First-principles data

Cl6 Fe1 Pd1 (C2/c) by r²SCAN+U+rVV10 => volume of the unit cell (Z = 4) 735.0 Å³
Mn4Ni15Ga (P4/mmm) by r2SCAN => volume of the unit cell 223.0 Å³, number of atoms in the cell 20, volume per atom 11.15 Å³
Ti1 V1 (P4/nmm) by MACE-MPA-0 (machine-learned potential) => volume of the unit cell (Z = 2) 60.88 Å³, volume per atom 15.22 Å³
Ga1 Si1 Sr1 (I4_1md) by r2SCAN => volume of the unit cell 283.0 Å³, number of formula units Z 4, volume per atom 23.58 Å³
C16 Zr2Ni (I4/mcm) by CHGNet 0.3.0 (machine-learned potential) => volume of the unit cell 223.7 Å³, number of atoms in the cell 12, volume per atom 18.64 Å³
SiO2 (I-42d) by PBE0 => volume of the unit cell (Z = 12) 400.0 Å³
Cd1 N1 Sc3 (Pm-3m) by HSE06 => volume of the unit cell (Z = 1) 88.35 Å³
Ag1 B1 C4 P4 (P-43m) by r2SCAN => volume of the unit cell 272.6 Å³, number of formula units Z 1, volume per atom 27.26 Å³
O7 Sr2 Ta2 (C2/m) by HSE06 => volume of the unit cell 392.2 Å³, number of atoms in the cell 22, volume per atom 17.83 Å³
C2 Cs1 N2 Rb1 (Pmm2) by r²SCAN0 => volume of the unit cell (6 atoms) 173.3 Å³
Np2 Si4 Zr3 (P2_1) by r2SCAN => volume of the unit cell 368.1 Å³, number of atoms in the cell 18, volume per atom 20.45 Å³
Fr2LuInI6 (Fm-3m) by r2SCAN => volume of the unit cell (40 atoms) 1989 Å³
SiAs4Se8 (F-43m) by r²SCAN+rVV10 => volume of the unit cell 1299 Å³, number of formula units Z 4
Cl2 V1 (Pmmn) by r²SCAN+U => volume of the unit cell 272.3 Å³, number of atoms in the cell 12
C9H24Ga2N2 (P2/c) by r²SCAN+rVV10 => volume of the unit cell (Z = 2) 622.3 Å³
α-AlF3 by r2SCAN => volume of the unit cell (hexagonal axes) 258.0 Å³, number of atoms in the cell 24, volume per atom 10.75 Å³
LiBe2AlS4 (I-4) by r2SCAN => volume of the unit cell (Z = 2) 267.0 Å³
Al3 Cu2 Ni1 (P4/mmm) by PBEsol => volume of the unit cell (Z = 1) 74.70 Å³
Ca1 Cu2 La1 Si4 (Amm2) by HSE12 => volume of the unit cell 290.7 Å³, number of formula units Z 2
Nb1 S3 Se1 W1 (Cm) by GFN1-xTB (tight binding) => volume of the unit cell 401.0 Å³, number of formula units Z 4, volume per atom 16.71 Å³
RbHgBr3 (C2/m) by HSE06 => volume of the unit cell 785.1 Å³, number of atoms in the cell 20, volume per atom 39.26 Å³
Au2 Nb3 V1 (P1) by PET-OMAD-S (machine-learned potential) => volume of the unit cell 98.92 Å³, number of atoms in the cell 6, volume per atom 16.49 Å³
Pd3 Pt1 (Pmm2) by PET-OMAD-S (machine-learned potential) => volume of the unit cell 58.74 Å³, number of atoms in the cell 4
Pb5 S5 Se1 Sn1 (P3m1) by PBEsol => volume of the unit cell 309.2 Å³, number of atoms in the cell 12, volume per atom 25.77 Å³